First-principles data

rhombohedral AlCr(BO<sub>3</sub>)<sub>2</sub> (R-3), temperature: 300, grain: 20 by r²SCAN (remark: without scattering by spins) -> κ<sub>L</sub> along the highest-κ direction at 300 K (r2SCAN, BTE) 42.71 W m⁻¹ K⁻¹, average lattice thermal conductivity κ<sub>L</sub> at 300 K without isotope scattering (Boltzmann transport equation, r2SCAN) 41.44 W m⁻¹ K⁻¹, aa component of the lattice thermal conductivity tensor at 300 K (BTE with r2SCAN force constants) 42.71 W m⁻¹ K⁻¹, lattice thermal conductivity along the b axis at 300 K (BTE, r2SCAN) 42.71 W m⁻¹ K⁻¹, lattice thermal conductivity κ<sub>L</sub> in the c direction at 300 K from the phonon BTE with the r2SCAN functional 36.72 W m⁻¹ K⁻¹
tetragonal SrHg<sub>2</sub>F<sub>8</sub> (I-4), temperature: 300 by r²SCAN (remark: without scattering by spins) -> κ<sub>L</sub> along the highest-κ direction at 300 K (r2SCAN, BTE) 0.62 W m⁻¹ K⁻¹, average lattice thermal conductivity κ<sub>L</sub> at 300 K without isotope scattering (Boltzmann transport equation, r2SCAN) 0.58 W m⁻¹ K⁻¹, aa component of the lattice thermal conductivity tensor at 300 K (BTE with r2SCAN force constants) 0.62 W m⁻¹ K⁻¹, lattice thermal conductivity along the b axis at 300 K (BTE, r2SCAN) 0.62 W m⁻¹ K⁻¹, lattice thermal conductivity κ<sub>L</sub> in the c direction at 300 K from the phonon BTE with the r2SCAN functional 0.49 W m⁻¹ K⁻¹